Task: estimate the MACE-MPA-0 (machine-learned potential) result for AlMoPt2 (Pmm2).
Answer: cell volume V 59.99 Å³ and number of formula units Z 1

Q: What does rVV10 give for WMo3 (P2/m)?
A: The volume of the conventional unit cell is 64.93 Å³, the number of formula units Z is 1 and the volume per atom is 16.23 Å³.

Q: What does r2SCAN give for Rb2NaAsF6 (Fm-3m)?
A: The conventional cell volume is 642.4 Å³, the number of atoms in the cell is 40 and the volume per atom is 16.06 Å³.

Q: What does HSE06 give for MgHgZn3Te5 (R3m)?
A: The unit cell volume (hexagonal axes) is 936.1 Å³ and the number of formula units Z is 3.

Q: What does r2SCAN give for CaY2MgAl2Hf2O12 (I-42d)?
A: The volume of the conventional unit cell (Z = 8) is 1957 Å³.

Q: What does PET-OMAD-S (machine-learned potential) give for Mg3Hf2ZrIr3Al3 (Imm2)?
A: The unit cell volume is 391.7 Å³ and the number of formula units Z is 2.

Task: estimate the r2SCAN result for wurtzite AlAs (P63mc).
Answer: unit-cell volume 91.56 Å³ and number of formula units Z 2

Q: What does mBEEF give for MgLa2CoAu (P4/mmm)?
A: The unit cell volume (5 atoms) is 126.9 Å³.

Task: estimate the r2SCAN result for Cu2MnTe2 (F-43m).
Answer: unit-cell volume 1743 Å³ and number of formula units Z 16

Task: estimate the optB88-vdW result for La3AlO (Pm-3m).
Answer: unit-cell volume 130.5 Å³ and number of atoms in the cell 5

Task: estimate the r2SCAN+rVV10 result for Na4Ba3P4 (Immm).
Answer: volume of the unit cell 565.2 Å³, number of formula units Z 2 and volume per atom 25.69 Å³

Q: What does HSE06 give for In3GaSe6 (R3)?
A: The unit cell volume (hexagonal axes) is 736.7 Å³ and the number of formula units Z is 3.

Task: estimate the r2SCAN result for TiVGaC (P-3m1).
Answer: volume of the unit cell 101.3 Å³ and number of formula units Z 2

Task: estimate the PBE result for Sn (elemental tin) (Pm-3m).
Answer: unit cell volume (1 atom) 29.23 Å³

Q: What does SevenNet-0+D3(BJ) (machine-learned potential) give for ZrSi3S8 (C2/m)?
A: The unit cell volume (Z = 2) is 470.3 Å³.

Q: What does r2SCAN give for Ca3Y (P-6m2)?
A: The unit-cell volume is 159.5 Å³ and the number of formula units Z is 1.

Task: estimate the r2SCAN result for CaAlF5 (calcium pentafluoroaluminate) (C2/c).
Answer: cell volume (28 atoms) 319.5 Å³

Q: What does r2SCAN give for Rb3Zr2F11 (I4/mmm)?
A: The unit cell volume (Z = 2) is 635.8 Å³ and the volume per atom is 19.87 Å³.

Q: What does AM05 give for beta-K2SO4-type thallous selenate (remark: it relaxed far from the starting structure)?
A: The unit cell volume is 552.4 Å³ and the number of atoms in the cell is 28.

Task: estimate the r2SCAN result for La3Pd4H12 (Im-3m).
Answer: unit cell volume 430.5 Å³, number of formula units Z 2 and volume per atom 11.33 Å³

Q: What does LDA give for hcp hafnium metal (P63/mmc) (remark: doubtful)?
A: The cell volume V is 41.80 Å³, the number of atoms in the cell is 2 and the volume per atom is 20.90 Å³.

Q: What does r2SCAN give for Zr3Bi (Cmcm)?
A: The unit cell volume (16 atoms) is 382.7 Å³ and the volume per atom is 23.92 Å³.

Q: What does HSE06 give for NbFe2Al (P4/mmm)?
A: The cell volume V is 50.92 Å³ and the number of atoms in the cell is 4.

Q: What does OFR2 give for HfPt2Zn (P4/mmm)?
A: The unit cell volume is 63.30 Å³ and the number of atoms in the cell is 4.

Q: What does rev-vdW-DF2 give for RbNaBaH4 (I4mm)?
A: The conventional cell volume (14 atoms) is 260.4 Å³ and the volume per atom is 18.60 Å³.

Q: What does r2SCAN give for WIr7 (Fm-3m)?
A: The volume of the conventional unit cell is 461.6 Å³, the number of formula units Z is 4 and the volume per atom is 14.42 Å³.

Task: estimate the PET-OMAD-S (machine-learned potential) result for CaAl2Se4 (I-42m).
Answer: volume of the conventional unit cell (Z = 2) 391.1 Å³

Q: What does PBEsol give for Ni3Sn-type Ti3In?
A: The unit cell volume is 139.2 Å³ and the number of atoms in the cell is 8.

Q: What does r2SCAN give for MoSi2-type Au2Al (I4/mmm)?
A: The unit cell volume is 98.33 Å³, the number of formula units Z is 2 and the volume per atom is 16.39 Å³.

Q: What does GFN1-xTB (tight binding) give for ordered Sn0.5Si0.5C4 (Cm)?
A: The unit-cell volume (20 atoms) is 157.7 Å³.

Task: estimate the PET-OMAD-S (machine-learned potential) result for zinc-blende GaAs (F-43m).
Answer: cell volume 181.7 Å³ and number of atoms in the cell 8

Q: What does r2SCAN+rVV10 give for KRb3In4Pb2Sn2 (I4mm)?
A: The unit cell volume is 840.9 Å³ and the number of atoms in the cell is 24.